Computed values

compound & symmetry & method & result \\
\hline
SnGeSe3 & P-31m, #162 & r2SCAN+rVV10 & unscreened plasma energy of free electrons 2.41 eV; lowest plasmon 0.84 eV; width of clear window above plasmon 0.31 eV; sunlight absorbed by an opaque piece 66 %; daylight through a 10 nm film 43 %; width of hyperbolic range 0.06 eV \\
B2 ScMg & Pm-3m, #221 & DFT (r2SCAN) & unscreened plasma energy of free electrons 4.09 eV; lowest plasmon 11.95 eV; plasmonic quality −ε1/ε2 at 633 nm 0.18; sunlight absorbed by an opaque piece 42 %; daylight through a 10 nm film 27 %; mean interband ε2 from 800 to 2500 nm 21 \\